First-principles data

## ordered Hf₀.₅Zr₀.₅SiAs (space group P4mm, no. 99)
vdW-DF-cx results
remark: doubtful
DOS near E_F (about ±0.2 eV): 0.326 states/eV per atom

## Ti2Ta2Cr2C3 (space group C2/m), on the lattice of Ti2Ta2Nb2C3
optB88-vdW results
DOS near E_F (about ±0.2 eV): 0.576 states/eV per atom

## In4AlN3As2 (space group Cm), -2% uniaxial strain along [010]
r²SCAN+D3(BJ) results
DOS near E_F (about ±0.2 eV): 0.080 states/eV per atom

## Mg₄RuAg₃ (space group P4/mmm, no. 123)
GGA-PBEsol results
DOS near E_F (about ±0.2 eV): 0.571 states/eV per atom

## In₄NP₃ (space group R3m, no. 160), +3% biaxial (0001) strain at constant perpendicular cell length
BLYP results
remark: doubtful: the average over energy may be far from the value at the Fermi level itself, and can even change the other way
DOS near E_F (about ±0.2 eV): 0.062 states/eV per atom

## SrTaIr(100) (space group P4/nmm, no. 129), 11.3 Å thin film
r²SCAN results
DOS near E_F (about ±0.2 eV): 0.947 states/eV per atom

## Ta2AuZn (space group P4/mmm)
rSCAN results
DOS near E_F (about ±0.2 eV): 0.535 states/eV per atom
Fermi velocity averaged over the Fermi surface: 5.768 10⁵ m/s

## TiAuIn₂ (space group P4/mmm, no. 123)
GGA-PBEsol results
DOS near E_F (about ±0.2 eV): 0.557 states/eV per atom
Fermi velocity averaged over the Fermi surface: 4.269 10⁵ m/s
VRH shear modulus G: 46.53 GPa
Hill-averaged Young's modulus: 122.7 GPa
elastic stiffness coefficient c11: 162.7 GPa
elastic stiffness coefficient c12: 86.43 GPa

## Hf₄Ru₃Co (space group Pmmm, no. 47), fixed Hf₄Fe₃Co cell
GGA-PBEsol results
DOS near E_F (about ±0.2 eV): 0.541 states/eV per atom

## AuB (space group P-3m1)
GGA-PBEsol results
DOS near E_F (about ±0.2 eV): 0.366 states/eV per atom
Fermi velocity averaged over the Fermi surface: 7.605 10⁵ m/s
ħω_p (directional average): 7.570 eV
ω_p (basal plane): 7.571 eV
c-axis Drude plasma frequency: 7.568 eV
direction-averaged ρλ: 7.835 10⁻¹⁶ Ω m²

## Ti2W3, (0001) film, about 9 Å thick ({111} on the underlying cubic axes), with Ta for the outermost Ti
LDA results
DOS near E_F (about ±0.2 eV): 0.743 states/eV per atom

## FeSi2 (space group P4/mmm)
MS2 results
DOS near E_F (about ±0.2 eV): 0.392 states/eV per atom
Fermi velocity averaged over the Fermi surface: 2.616 10⁵ m/s

## Sc₆Ag₅Sn(001) (space group Immm, no. 71), 14.4 Å thin film
HSE results
DOS near E_F (about ±0.2 eV): 0.624 states/eV per atom

## Ni₂AgSb (space group Fm-3m, no. 225), fixed Ni₂CuSb cell
GGA-PBEsol results
DOS near E_F (about ±0.2 eV): 0.452 states/eV per atom
Fermi velocity averaged over the Fermi surface: 6.983 10⁵ m/s
largest atomic spin magnetic moment: 0.000 μB
ħω_p (directional average): 6.854 eV
direction-averaged ρλ: 7.566 10⁻¹⁶ Ω m²

## V3W3Ge2 (space group R32), (10-10) surface, 5.9 Å film
HSE results
DOS near E_F (about ±0.2 eV): 0.415 states/eV per atom

## UFeS₃ (space group Cmcm, no. 63), uniaxial strain ε = +0.8% along [001]
GGA-PBEsol results
DOS near E_F (about ±0.2 eV): 1.349 states/eV per atom
spin polarization near E_F: 87.70 %
largest atomic spin magnetic moment: 1.635 μB
strain energy: 0.435 meV/atom
σ (uniaxial, tension positive): 0.924 GPa

## Zr₆AgAu (space group Pm-3, no. 200)
MS2 results
DOS near E_F (about ±0.2 eV): 1.147 states/eV per atom

## Sc₃GaN (space group P6₃/mmc, no. 194)
HSE12s results
DOS near E_F (about ±0.2 eV): 0.707 states/eV per atom

## Heusler Co2MnSb (space group Fm-3m), at 6 GPa
r²SCAN+SOC results
DOS near E_F (about ±0.2 eV): 0.184 states/eV per atom
largest atomic spin magnetic moment: 3.611 μB
largest orbital moment magnitude on any atom: 0.038 μB

## Hf₄CuZn(101) (space group P4/mcc, no. 124), 7.9 Å thin film
r²SCAN results
DOS near E_F (about ±0.2 eV): 0.999 states/eV per atom

## Mg2Ir2Al (space group Immm), (010) surface, 11.1 Å film
GGA-PBEsol results
DOS near E_F (about ±0.2 eV): 0.471 states/eV per atom

## Ta₄Nb₄Mo, (110) slab, ca. 14 Å thick, in the ordered crystal's own setting, outermost Nb sites occupied by Ti
HSE results
DOS near E_F (about ±0.2 eV): 0.779 states/eV per atom
spin polarization near E_F: 5.82 %
largest atomic spin magnetic moment: 1.399 μB

## LaNiO₃ (space group Imma, no. 74)
r²SCAN results
DOS near E_F (about ±0.2 eV): 0.288 states/eV per atom

## Cu₃AsTe₂Se₂ (space group C2, no. 5), uniaxial strain ε = +3% along [001]
WC results
DOS near E_F (about ±0.2 eV): 0.368 states/eV per atom

## Ta2GeSi3 (space group P4mm)
GGA-PBEsol results
DOS near E_F (about ±0.2 eV): 0.271 states/eV per atom
VRH shear modulus G: 150.7 GPa
Hill-averaged Young's modulus: 355.4 GPa
ħω_p (directional average): 5.546 eV
ω_p (basal plane): 5.904 eV
c-axis Drude plasma frequency: 4.750 eV

## ordered Ti₀.₅Zr₀.₅ (space group Pmma, no. 51)
r²SCAN results
remark: doubtful: it relaxed to a cell whose proportions differ from the given one's by over 8%
DOS near E_F (about ±0.2 eV): 1.032 states/eV per atom
Fermi velocity averaged over the Fermi surface: 2.841 10⁵ m/s
ħω_p (directional average): 3.801 eV
direction-averaged ρλ: 13.29 10⁻¹⁶ Ω m²

## Mo₆SnPb (space group Pm-3, no. 200), +1.5% equibiaxial strain in (001)
r²SCAN results
DOS near E_F (about ±0.2 eV): 0.567 states/eV per atom
strain energy: 9.412 meV/atom
average in-plane normal stress (+ tensile, − compressive): 6.034 GPa

## Y2IrNi (space group Amm2), (010) surface, 7.7 Å film
r²SCAN+rVV10 results
DOS near E_F (about ±0.2 eV): 0.646 states/eV per atom

## SrNiPdSi (space group P-3m1, no. 164)
HSE results
DOS near E_F (about ±0.2 eV): 0.428 states/eV per atom

## Sc₄ZrN₅ (space group Immm, no. 71)
GGA-PBEsol results
DOS near E_F (about ±0.2 eV): 0.140 states/eV per atom
VRH shear modulus G: 172.8 GPa
Hill-averaged Young's modulus: 412.9 GPa
Poisson's ratio (Voigt–Reuss–Hill average): 0.195
longitudinal sound speed in the polycrystalline material: 9.516 km s⁻¹
polycrystalline shear wave velocity: 5.858 km s⁻¹

## Ir₈Rh, (100) slab, parent-cubic {110} orientation, thickness of about 8 Å, with replacement of the outermost iridium by gold
MS1 results
DOS near E_F (about ±0.2 eV): 1.230 states/eV per atom

## ScIrGa₂ (space group Cmcm, no. 63), uniaxial strain ε = +1.5% along [010]
GGA-PBEsol results
DOS near E_F (about ±0.2 eV): 0.613 states/eV per atom
strain energy: 1.606 meV/atom
σ (uniaxial, tension positive): 1.987 GPa